Simulation summary

formula, method, binding energy per unit area [meV/Å^2], separation between the two sheets [Å], interface dipole [eV]
2D heterostructure GeS/MgPSe₃, r2SCAN+rVV10, 14.51, 3.477, 0.087